Within HSEsol, stannite Cu2CdSiTe4 [I-42m] is found to have a computed E_g^dir of 1.34 eV, a crystal density of 5.93 g/cm3 and an energy relative to competing phases of -13 meV/atom. Experiment gives it a density of 5.86 g/cm³ (stannite, 300 K, X-ray).

MgMnSn [P4/nmm] was studied in r²SCAN, where its magnetization M equals 0.00 μB/atom.

B4MoRu2 [Immm] was studied in r²SCAN, where its average volume per atom equals 9.2 Å^3/atom.

Within r²SCAN, AlHf3N [Cmcm] is found to have a highest phonon frequency ω_max of 531 1/cm, a centroid of the phonon DOS of 235 1/cm, a Debye temperature θ_D from the average phonon frequency of 451 K, a width of the widest forbidden frequency range between phonon bands of 122 1/cm, a ZPE of 43.7 meV/atom and a constant-volume specific heat (Cv, 298 K) of 0.189 kJ/(kg K).

Interstitial Ga in Ga2S3 [Imm2] was studied in r²SCAN with HSE06 band edges, where its FWHM at 300 K of the luminescence from electron capture by a centre of charge +3 equals 0.37 eV.

CeRb2S4Sc [P2/m] was studied in r²SCAN+rVV10, where its effective density of states in the valence band at 300 K equals 1.1e+21 cm^-3, its separation of the two highest valence bands in the VBM spin channel equals 1.94 eV and its absolute VBM↑–VBM↓ separation equals 1.98 eV.

Within HSE, CuRh2Sn [P4/mmm] is found to have a lowest q = 0 optical phonon frequency ν_opt (minus sign if imaginary) of 82.16 1/cm.

Within r²SCAN, LaN2OW [P21/c] is found to have a G of 104 GPa, an elastic modulus (E) of 270 GPa, a transverse contraction ratio of 0.30, a crystal density of 9.57 g/cm3, a bulk modulus of 225 GPa and a Ranganathan–Ostoja-Starzewski anisotropy index of 0.10.

Within r²SCAN, Cu6TaZr2 [P6/mmm] is found to have a ΔH_f of -0.09 eV per atom.

InRh5V4 [P4/mmm] was studied in r²SCAN, where its average volume per atom equals 14.2 Å^3/atom.

An Al atom occupying a Zr lattice site (AlZr) in HfO4Zr [Pc] (an ordered alloy) was studied in PBE0, where its E(1-/0) - E_VBM equals 1.40 eV.

Within r²SCAN, MoTc3Ti2 [P4/mmm] is found to have a computed band gap of 0.00 eV.